Task: estimate the r2SCAN shifted to the HSE06 gap result for NpPb₃Li₂S₆ (No. 12).
Answer: calculated excess of the optical onset over the energy gap 0.23 eV, threshold energy for direct absorption of 10 per micrometer 3.18 eV, direct absorption coefficient at 589 nm 0.032 per μm and theoretical maximum power conversion efficiency of a 0.5 μm thick solar cell from direct absorption 16.2 %

Q: What does r2SCAN+rVV10 shifted to the HSE06 gap give for PuAgTlCl₆ (No. 163)?
A: The calculated excess of the optical onset over the energy gap is 0.03 eV, the threshold energy for direct absorption of 10 per micrometer is 2.07 eV, the direct absorption coefficient at 589 nm is 10 per μm and the theoretical maximum power conversion efficiency of a 0.5 μm thick solar cell from direct absorption is 29.9 %.

Q: What does r2SCAN+U+rVV10 shifted to the HSE06 gap give for TiMnCl₆ (No. 162)?
A: The calculated excess of the optical onset over the energy gap is 0.05 eV, the threshold energy for direct absorption of 10 per micrometer is 2.82 eV, the direct absorption coefficient at 589 nm is 0.00 per μm and the theoretical maximum power conversion efficiency of a 0.5 μm thick solar cell from direct absorption is 9.3 %.

Task: estimate the r2SCAN shifted to the HSE06 gap result for AgCd2(PO4)2 (P-1).
Answer: calculated excess of the optical onset over the energy gap 0.07 eV, threshold energy for direct absorption of 10 per micrometer 2.98 eV, direct absorption coefficient at 589 nm 0.00 per μm and theoretical maximum power conversion efficiency of a 0.5 μm thick solar cell from direct absorption 7.7 %

Q: What does r2SCAN+U+rVV10 shifted to the HSE06 gap give for CrCo₃O₈ (No. 12)?
A: The calculated excess of the optical onset over the energy gap is 0.32 eV, the threshold energy for direct absorption of 10 per micrometer is 2.92 eV, the direct absorption coefficient at 589 nm is 0.00 per μm and the theoretical maximum power conversion efficiency of a 0.5 μm thick solar cell from direct absorption is 15.2 %.

Q: What does r2SCAN shifted to the HSE06 gap give for MoZnN₂ (No. 194)?
A: The calculated excess of the optical onset over the energy gap is 1.39 eV, the threshold energy for direct absorption of 10 per micrometer is 2.72 eV, the direct absorption coefficient at 589 nm is 0.00 per μm and the theoretical maximum power conversion efficiency of a 0.5 μm thick solar cell from direct absorption is 4.7 %.

Task: estimate the r2SCAN shifted to the HSE06 gap result for MgAgCs₂F₆ (No. 123).
Answer: calculated excess of the optical onset over the energy gap 0.01 eV, threshold energy for direct absorption of 10 per micrometer 1.91 eV and theoretical maximum power conversion efficiency of a 0.5 μm thick solar cell from direct absorption 24.9 %

Task: estimate the r2SCAN+rVV10 shifted to the HSE06 gap result for C₁₈H₇F₅ (No. 15).
Answer: calculated excess of the optical onset over the energy gap 0.04 eV, threshold energy for direct absorption of 10 per micrometer 2.57 eV, direct absorption coefficient at 589 nm 0.00 per μm and theoretical maximum power conversion efficiency of a 0.5 μm thick solar cell from direct absorption 10.5 %

Task: estimate the r2SCAN shifted to the HSE06 gap result for Ca₃SeF₃ (No. 148).
Answer: calculated excess of the optical onset over the energy gap 0.30 eV, threshold energy for direct absorption of 10 per micrometer 1.89 eV, direct absorption coefficient at 589 nm 27 per μm and theoretical maximum power conversion efficiency of a 0.5 μm thick solar cell from direct absorption 20.3 %

Q: What does r2SCAN+rVV10 shifted to the HSE06 gap give for ScYSe₃ (No. 12)?
A: The calculated excess of the optical onset over the energy gap is 0.92 eV, the threshold energy for direct absorption of 10 per micrometer is 2.70 eV, the direct absorption coefficient at 589 nm is 0.00 per μm and the theoretical maximum power conversion efficiency of a 0.5 μm thick solar cell from direct absorption is 8.7 %.

Q: What does r2SCAN+rVV10 shifted to the HSE06 gap give for CeNaRbBr₆ (No. 163)?
A: The calculated excess of the optical onset over the energy gap is 0.15 eV, the threshold energy for direct absorption of 10 per micrometer is 2.87 eV, the direct absorption coefficient at 589 nm is 0.00 per μm and the theoretical maximum power conversion efficiency of a 0.5 μm thick solar cell from direct absorption is 6.6 %.

Q: What does r2SCAN+rVV10 shifted to the HSE06 gap give for C2H6TeSBr4 (P-1)?
A: The calculated excess of the optical onset over the energy gap is 0.09 eV, the threshold energy for direct absorption of 10 per micrometer is 2.86 eV, the direct absorption coefficient at 589 nm is 0.00 per μm and the theoretical maximum power conversion efficiency of a 0.5 μm thick solar cell from direct absorption is 8.8 %.

Q: What does r2SCAN+U shifted to the HSE06 gap give for Tc₂FeF₈ (No. 2)?
A: The calculated excess of the optical onset over the energy gap is 0.03 eV, the threshold energy for direct absorption of 10 per micrometer is 3.05 eV, the direct absorption coefficient at 589 nm is 0.00 per μm and the theoretical maximum power conversion efficiency of a 0.5 μm thick solar cell from direct absorption is 7.2 %.

Task: estimate the r2SCAN+U shifted to the HSE06 gap result for Cu₂CoMn₃P₆O₂₄ (No. 1).
Answer: calculated excess of the optical onset over the energy gap 0.06 eV, threshold energy for direct absorption of 10 per micrometer 2.42 eV, direct absorption coefficient at 589 nm 0.00 per μm and theoretical maximum power conversion efficiency of a 0.5 μm thick solar cell from direct absorption 17.6 %

Task: estimate the r2SCAN shifted to the HSE06 gap result for La2PdRhO6 (C2/m).
Answer: calculated excess of the optical onset over the energy gap 0.08 eV, threshold energy for direct absorption of 10 per micrometer 1.91 eV, direct absorption coefficient at 589 nm 19 per μm and theoretical maximum power conversion efficiency of a 0.5 μm thick solar cell from direct absorption 25.6 %

Task: estimate the r2SCAN shifted to the HSE06 gap result for WPuRbO₆ (No. 74).
Answer: calculated excess of the optical onset over the energy gap 0.15 eV, threshold energy for direct absorption of 10 per micrometer 3.00 eV, direct absorption coefficient at 589 nm 0.00 per μm and theoretical maximum power conversion efficiency of a 0.5 μm thick solar cell from direct absorption 11.1 %

Q: What does r2SCAN+U shifted to the HSE06 gap give for Fe₂NaF₆ (No. 102)?
A: The calculated excess of the optical onset over the energy gap is 2.26 eV, the threshold energy for direct absorption of 10 per micrometer is 4.01 eV, the direct absorption coefficient at 589 nm is 0.00 per μm and the theoretical maximum power conversion efficiency of a 0.5 μm thick solar cell from direct absorption is 0.1 %.

Task: estimate the r2SCAN+rVV10 shifted to the HSE06 gap result for GaInTe₃ (No. 14).
Answer: calculated excess of the optical onset over the energy gap 0.48 eV, threshold energy for direct absorption of 10 per micrometer 1.98 eV, direct absorption coefficient at 589 nm 12 per μm and theoretical maximum power conversion efficiency of a 0.5 μm thick solar cell from direct absorption 21.7 %

Task: estimate the r2SCAN+rVV10 shifted to the HSE06 gap result for Cs2Rb2ZnBi2 (R-3m).
Answer: calculated excess of the optical onset over the energy gap 0.78 eV, threshold energy for direct absorption of 10 per micrometer 2.16 eV, direct absorption coefficient at 589 nm 7.1 per μm and theoretical maximum power conversion efficiency of a 0.5 μm thick solar cell from direct absorption 14.4 %

Q: What does r2SCAN+U+rVV10 shifted to the HSE06 gap give for VMgRbBr₆ (No. 5)?
A: The calculated excess of the optical onset over the energy gap is 0.08 eV, the threshold energy for direct absorption of 10 per micrometer is 4.11 eV, the direct absorption coefficient at 589 nm is 0.00 per μm and the theoretical maximum power conversion efficiency of a 0.5 μm thick solar cell from direct absorption is 6.2 %.

Q: What does r2SCAN+rVV10 shifted to the HSE06 gap give for Rb2CuBrCl3 (Aea2)?
A: The calculated excess of the optical onset over the energy gap is 0.35 eV, the threshold energy for direct absorption of 10 per micrometer is 2.85 eV, the direct absorption coefficient at 589 nm is 0.00 per μm and the theoretical maximum power conversion efficiency of a 0.5 μm thick solar cell from direct absorption is 7.3 %.

Q: What does r2SCAN+U shifted to the HSE06 gap give for MoWNa₂O₆ (No. 14)?
A: The calculated excess of the optical onset over the energy gap is 0.82 eV, the threshold energy for direct absorption of 10 per micrometer is 1.22 eV, the direct absorption coefficient at 589 nm is 20 per μm and the theoretical maximum power conversion efficiency of a 0.5 μm thick solar cell from direct absorption is 2.0 %.

Task: estimate the r2SCAN+U shifted to the HSE06 gap result for MgCr2O2(PO4)2 (P1).
Answer: calculated excess of the optical onset over the energy gap 0.01 eV and threshold energy for direct absorption of 10 per micrometer 1.38 eV

Q: What does r2SCAN shifted to the HSE06 gap+SOC give for Bi₂AuK₂Rb₃ (No. 166)?
A: The calculated excess of the optical onset over the energy gap is 0.64 eV, the threshold energy for direct absorption of 10 per micrometer is 1.63 eV, the direct absorption coefficient at 589 nm is 19 per μm and the theoretical maximum power conversion efficiency of a 0.5 μm thick solar cell from direct absorption is 8.2 %.